Formula & Symmetry & Case & experiment & Functional & Remark & Result \\
\hline
triclinic AgCu$_6$VMo$_5$O$_{24}$ & P1, triclinic & - & - & hybrid DFT (HSE06) & - & highest Cu on-site moment magnitude within atom-centered spheres 0.78 μ_B \\
chalcopyrite BeSiN2 & I-42d & - & - & DFT-PBEsol & - & softest optical mode frequency at q = 0 (negative if unstable) 433.2 cm⁻¹; one-third of the trace of the high-frequency dielectric tensor 4.618; long-wavelength index of refraction (isotropic average) 2.149; n$_e$ − n$_o$ 0.010 \\
rhombohedral NiMnF$_6$ & R$\bar{3}$, rhombohedral & F 1s level, reference: LiF, in space group 225 & - & DFT (r2SCAN) & - & core-level shift in the initial-state approximation 2.85 eV; core-hole screening contribution to the binding energy shift -1.67 eV \\
rhombohedral Tl$_2$CeBr$_6$ & R$\bar{3}$, rhombohedral & - & - & r2SCAN + spin-orbit coupling & - & valence-band spin splitting Δ$_v$ 0.00 meV; valence-band spin-splitting constant 0.00 eV Å; conduction-band spin splitting Δ$_c$ 0.00 meV; spin-splitting coefficient α$_{CB}$ 0.00 eV Å \\
Ag2HgZnF6 & P21/c & - & - & DFT (r2SCAN) & - & 2p-projected electron count per F site in the occupied bands 5.7; occupied F 2p band center relative to the valence band maximum -3.67 eV \\
MoCrGaC & P63mc & - & - & DFT (r2SCAN) & - & V$_{zz}$ at the Mo nucleus -0.46 ×10²¹ V/m²; asymmetry parameter η of the Mo EFG tensor 0.00; magnitude of C$_Q$(Mo) 0.245 MHz; highest zero-field quadrupole resonance frequency of the Mo nuclei 0.073 MHz; V$_{zz}$ at the Cr nucleus 1.68 ×10²¹ V/m²; asymmetry parameter η of the Cr EFG tensor 0.00 \\
MoI3 & P63/mcm & - & - & r2SCAN+U+rVV10 & - & dE_g/dP -122 meV/GPa; calculated ∂E$_g$/∂(ln V) 1.48 eV; calculated direct band gap deformation potential ∂E$_g$,dir/∂ln V 0.97 eV; logarithmic derivative of the magnetic moment with respect to volume 0.13; bulk modulus 12.2 GPa \\
orthorhombic TiNiRhAu & Pmmm, orthorhombic & - & - & DFT (r2SCAN) & - & ε$_1$ at 633 nm 11; Im(ε) at 633 nm 52 \\
CrBiO3 & Pm-3m & - & - & WC & not the ground state; doubtful: it includes the strain energy of another functional's geometry & formation enthalpy -1.5 eV atom⁻¹ \\
molybdenite (molybdenum disulfide) & P6$_3$/mmc, hexagonal & $\mathrm{F_{S}}$ defect, in the growth limit that most favours this defect & - & r2SCAN+rVV10 with HSE06 band edges & - & defect formation energy at mid-gap 1.40 eV \\
hexagonal BaTe (barium telluride) & P6$_3$/mmc, hexagonal & - & - & r2SCAN+rVV10 & - & mean net atomic charge of Ba from Bader analysis 1.41 e; mean net atomic charge of Te from Bader analysis -1.41 e \\
RbCaInCl4 & I4mm & - & - & r2SCAN+rVV10 & - & mean net atomic charge of Rb from Bader analysis 0.88 e; mean net atomic charge of Ca from Bader analysis 1.58 e; mean net atomic charge of In from Bader analysis 0.81 e; mean net atomic charge of Cl from Bader analysis -0.82 e \\
orthorhombic SrCaZnSbAs & Cmc2$_1$, orthorhombic & electrons in the conduction band & - & HSE06 + spin-orbit coupling & - & Seebeck coefficient (1e+18 cm⁻³ doping, 300 K) -388 uV/K; Seebeck coefficient (1e+19 cm⁻³ doping, 300 K) -199 uV/K; Seebeck coefficient (1e+20 cm⁻³ doping, 300 K) -61 uV/K \\
rhombohedral Bi$_3$Mg$_2$Nb$_3$O$_{14}$ & R$\bar{3}$m, rhombohedral & - & - & DFT (r2SCAN) & - & 2p-projected electron count per O site in the occupied bands 5.0; occupied O 2p band center relative to the valence band maximum -2.54 eV \\
ZrS2 & C2/m & - & ZrS2 (P-3m1): band gap = 1.82 eV & hybrid DFT (HSE06) & - & calculated largest energy gap near the Fermi level 1.798 eV; calculated highest occupied to lowest unoccupied eigenvalue gap 1.798 eV \\
orthorhombic ZnPt$_2$In & Pmm2, orthorhombic & - & - & SevenNet-0 (machine-learned potential) & without LO-TO splitting & highest optical phonon frequency at Γ 182 cm⁻¹ \\